Crystal & Space group & Method & Result \\
\hline
NiFe₃ & Pm3̄n, no. 223 & PET-OMat-S (machine-learned potential) & volume of the conventional unit cell 93.20 Å³; number of formula units Z 2 \\
GaIn₂ScN₄ & P3m1, no. 156 & PET-MAD-S 1.6 (machine-learned potential) & conventional cell volume 114.1 Å³; number of formula units Z 1 \\
C₅Ge₄Si₇ & Pm, no. 6 & GFN1-xTB (tight binding) & cell volume (Z = 1) 248.6 Å³; volume per atom 15.54 Å³ \\
Cu₅Pd₅Ca₂ & Pmmm, no. 47 & r2SCAN & cell volume V (Z = 1) 194.3 Å³ \\
Heusler MnNi₂Si & - & r2SCAN & conventional cell volume (Z = 4) 181.6 Å³ \\
NiNa₂H₆ & Fm3̄m, no. 225 & r2SCAN & unit cell volume (36 atoms) 347.0 Å³ \\
ZrSc₂Ca₃O₉ & P3̄m1, no. 164 & PBEsol & unit cell volume 204.0 Å³; number of atoms in the cell 15; volume per atom 13.60 Å³ \\
SnPb₄S₄Se & R3̄m, no. 166 & vdW-DF-cx & cell volume V (hexagonal axes) 779.3 Å³; number of atoms in the cell 30; volume per atom 25.98 Å³ \\
ZrSrP₂ & R3m, no. 160 & r2SCAN & conventional cell volume (hexagonal axes) 280.9 Å³; number of formula units Z 3 \\
Zr5Se8 & Cm & r²SCAN+rVV10 & volume of the conventional unit cell 614.6 Å³; number of atoms in the cell 26; volume per atom 23.64 Å³ \\
VMoN & P4/nmm & r²SCAN+SOC & unit cell volume 66.07 Å³; number of formula units Z 2; volume per atom 11.01 Å³ \\
Co24Zn7GaN6 & R-3m & r2SCAN & conventional cell volume (hexagonal axes) 1202 Å³; number of formula units Z 3; volume per atom 10.54 Å³ \\
Pb₂Au₂LiNaTe₄ & P2, no. 3 & PET-OMat-S (machine-learned potential) & volume of the unit cell 316.5 Å³; number of formula units Z 1; volume per atom 31.65 Å³ \\
ScMgNO & P4/mmm, no. 123 & TM & cell volume V (4 atoms) 42.50 Å³ \\
Hg₂CdMgS₄ & Cm, no. 8 & r2SCAN & cell volume 399.7 Å³; number of formula units Z 2 \\
Sr₄SbNbS₈ & C2/m, no. 12 & r2SCAN & volume of the unit cell (Z = 2) 733.3 Å³; volume per atom 26.19 Å³ \\